Calculated properties

r2SCANh gives Na2Zn4W4SiO16F6 in C2/m an E_form of -2.44 eV/atom.
SG4 predicts that MgCd2HgTe4 in P-42m (at p = 1 GPa) has a lowest zone-center optical phonon frequency (negative if imaginary) of 16.55 cm-1.